At the r2SCAN+rVV10 with HSE06 band edges level, chalcopyrite AgAlTe2(103) on a monoclinic Ga2O3(100) substrate shows a valence offset (film less substrate) of 2.80 eV and a conduction offset (film less substrate) of 0.60 eV.

According to r2SCAN+rVV10 with HSE06 band edges, P63mc MgTe(10-10) on Pnnm In4Te3(100) has a valence offset (film less substrate) of -1.33 eV and a conduction offset (film less substrate) of 1.31 eV.

According to HSE, Pt2PdNi2 (space group C2/m) has a calculated band gap of 0.00 eV.

According to r²SCAN, CuSrF4 (space group I4/mcm) has a shear modulus of 27.9 GPa, a Young's modulus of 74.4 GPa, a Poisson ratio of 0.33, a density of 4.45 g/cm³, a hydrostatic bulk modulus of 73.5 GPa and a universal anisotropy index of 0.21.

According to r²SCAN, Sc3InO2 (space group Pmmn) has a field gradient Vzz (In) of 10.5 ×10²¹ V/m², a field gradient's asymmetry (In) of 0.44, a quadrupole coupling size (In) of 195 MHz, a highest NQR line (In) of 32.1 MHz, a field gradient Vzz (O) of -1.04 ×10²¹ V/m² and a field gradient's asymmetry (O) of 0.03.

At the r²SCAN level, PdMn2Cr (space group P4/mmm) shows an energy of formation of -0.27 eV/atom.

At the r²SCAN level, In2Au5Sb2 (space group P-1) shows an energy of formation of -0.10 eV/atom.

At the r2SCAN+U level, ZrCrSbO6 (space group P42nm) shows an energy of formation of -2.57 eV/atom.

According to MS1, Sr2Ca2MgCdAs2Sb2 (space group Cm) has a hole mass (harmonic mean over directions) of 0.392 m_e and an energy of mixing from SrCaMgAsSb and SrCaCdAsSb in the Cmc21 structure of 0.052 meV/atom.

At the r2SCAN shifted to the HSE06 gap level, SrCu2(BO3)2 (SCBO) (space group I-42m) shows a refractive index at long wavelengths of 1.73, an electronic permittivity of 3.01, a refractive index at 589 nm of 1.77, a birefringence at long wavelengths of 0.201, a birefringence at 589 nm of 0.230 and a Abbe number of 30.

At the r²SCAN level, Sc2AuAs (space group Cmcm) shows a density of 7.29 g/cm³.

According to r2SCAN+rVV10, CuYCaTe3 (space group Cmcm) has an elastic constant (C11) of 99.7 GPa, an elastic constant (C12) of 31.2 GPa, an elastic constant (C13) of 18.5 GPa, an elastic constant (C22) of 72.9 GPa, an elastic constant (C23) of 29.3 GPa and an elastic constant (C33) of 78.9 GPa.

At the OFR2 level, CrLaC2 (space group Amm2) (at 8 GPa) shows a volume of 13.7 Å³/atom.

According to HSE03, the (101) face of Ga2Co3V (space group P4/mmm) (10.4 Å film) (remark: doubtful: it includes the strain energy of another functional's geometry) has a surface energy of 2.24 J/m2.

At the rVV10 level, tetragonal germanium dioxide shows an energy of formation of -1.71 eV/atom. Experiment gives it a formation enthalpy of -580 kJ/mol (α, tetragonal).

At the r2SCAN+U level, CaSmCuO3Cl (space group P4/nmm) (remark: 4f levels left out) shows an energy above hull of 0.0 meV/atom, a density of 5.48 g/cm³ and a net moment without 4f moments of 0.00 μB per formula unit.

At the r2SCAN with HSE06 band edges level, molybdenum at the arsenic position in orthorhombic arsenic pentoxide (site 4a at 0.12 0.65 0.9, in equilibrium with the phases into which the crystal would decompose) shows a formation energy with Fermi level at valence band top (charge +1) of -1.68 eV, a formation energy with Fermi level at valence band top (charge 0) of 1.02 eV and a formation energy with Fermi level at valence band top (charge -1) of 4.81 eV.

At the r²SCAN level, RuSbAs (space group Pmn21) shows an electron mass (along c) of 0.52 m_e, an electron mass (along a) of 0.63 m_e and an electron mass (along b) of 2.0 m_e.

At the r²SCAN level, Co5Nb4As5 (space group I-4) shows an electron mass (in the ab plane) of 2.1 m_e and an electron mass (along c) of 2.1 m_e.

According to HSE06+D3, C5H14ClN3 (space group P21/c) (remark: doubtful: two programs disagree under rVV10) has a longest distance from Cl to its first shell of neighbours of 2.311 Å.

At the r²SCAN level, Ta9MnFe10Sb10 (space group P-4m2) shows an energy of formation of -0.16 eV/atom.

According to r²SCAN, Au2Pd8Mn (space group C2/m) has a nearest neighbours (Pd–Pd) of 2.73 Å, a nearest neighbours (Mn–Pd) of 2.74 Å and a nearest neighbours (Pd–Au) of 2.79 Å.

According to r2SCAN+rVV10, PbSnTe2 (space group R3m) has a field gradient Vzz (Pb) of -3.87 ×10²¹ V/m², a field gradient's asymmetry (Pb) of 0.00, a field gradient Vzz (Sn) of -1.85 ×10²¹ V/m² and a field gradient's asymmetry (Sn) of 0.00.

According to r²SCAN, TiMnSi2 (space group Immm) has a volume of 13.1 Å³/atom.

According to HSE, USr2O4 (space group Pbam) has a sizes of the largest moments within atomic spheres (U) of 1.62 μB.

According to PET-MAD-S 1.6 (machine-learned potential), the (110) face of GaInSb2 (space group Pmn21) (8.7 Å film) has a surface energy of 0.65 J/m2.

According to r²SCAN, PdRh4Ru2 (space group R-3m) has a bulk modulus of 276 GPa.

According to r²SCAN, TiTaC2 (space group P4/mmm) has a states at Fermi level with spin-orbit coupling of 0.29 per eV per atom and a cohesive energy with spin-orbit coupling of 7.75 eV/atom.

According to r2SCAN+rVV10, the cubic YZn(100)/trigonal Pd3P2S8(0001) interface (remark: this method failed a lab check: work of separation) has a work of separation of 2.19 J/m².

At the r²SCAN level, low-temperature monoclinic bismuth phosphate shows an electronic permittivity of 4.18, an ionic permittivity of 43.0, a refractive index of 2.04, a birefringence of 0.060, a reflectance below the gap of 0.118 and an electronic polarisability of 9.12 Å³ per formula unit.

According to rVV10, C2H6Cl5SeTa (space group Cmc21) (+3.38% shear strain between [001] and [100]) (remark: doubtful) has a mean electron mass of 3.94 m_e.

At the r2SCAN+rVV10 level, WNa2S4 (space group I-42m) shows a calculated least direct gap with spin-orbit coupling of 1.48 eV.